Simulation summary

CrAmCmHfO6 (F-43m) / r2SCAN+U / site-projected magnetic moment of Cr: 2.33 μ_B / site-projected magnetic moment of Am: -6.41 μ_B / Cm local moment mCm: 6.65 μ_B
BaAsH (P21/m) / r2SCAN+rVV10 / number of electrons in occupied 5p states per Ba atom: 6.0 / occupied Ba 5p band centre relative to the VBM: -13.18 eV / number of electrons in occupied 4s states per As atom: 1.7 / occupied As 4s band centre relative to the VBM: -9.76 eV / number of electrons in occupied 4p states per As atom: 4.5 / occupied As 4p band centre relative to the VBM: -1.67 eV
diamond(111) contacted by Nb2AlC / r2SCAN / interface energy E_int: 2.20 J/m²
In3CuSb2Te2 (P-4m2), at 300 K / r2SCAN+rVV10 / Λ_median of heat-carrying phonons: 110 nm / median heat-carrier speed: 1.8 km s⁻¹ / median phonon lifetime (heat-carrying modes): 64 ps
C9H8O4S (P-1) / r2SCAN+rVV10 / electron DOS effective mass: 5.8 m₀ / electron effective density of states (Nc) at 300 K: 3.5e+20 per cm³ / energy offset of the second conduction band from the first: 0.07 eV / valence-band hole effective mass: 2.7 m₀ / mh* (DOS): 4.0 m₀ / effective DOS Nv (T = 300 K): 2e+20 per cm³
IrFeHfSc (F-43m) / r2SCAN / density of states at the Fermi level with spin-orbit coupling: 0.30 per eV per atom / atomisation energy per atom including spin-orbit effects: 5.88 eV/atom
IrCr4W (F-43m) / r2SCAN / Drude plasma frequency: 3.70 eV / √⟨v_F²⟩: 2.56 ×10⁵ m/s / ρλ: 10.2 ×10⁻¹⁶ Ω m²
InPt3La2Si4 (P-4m2) / r2SCAN / unscreened intraband plasma energy: 4.51 eV / smallest principal value of unscreened ħω_p: 2.47 eV / first (lowest) plasmon energy: 15.73 eV / solar absorptivity of the opaque material: 47 % / daylight transmission at 10 nm thickness: 29 % / hyperbolic spectral bandwidth Δ(ħω): 0.00 eV
amorphous ZrO2 covered by crystalline Ru3Ni, interfacial oxygen 2 nm⁻² / r2SCAN with HSE06 band edges (remark: a learned potential made the glass; doubtful) / Schottky barrier height for holes: 3.101 eV
ScKGeBr6 (P-31c) / r2SCAN+rVV10 / in-plane (ab) hole effective mass: 8.5 m₀ / c-axis hole mass mh,c: 10 m₀
TiTe (P63/mmc), (10-12) slab, top layer Te, then 2 Ti / r2SCAN / half the trace of the surface stress tensor (tensile positive): 1.6 N/m
Cu3MnTe4 (P-43m) / r2SCAN+rVV10 / Mn spin moment magnitude (with SOC): 3.89 μ_B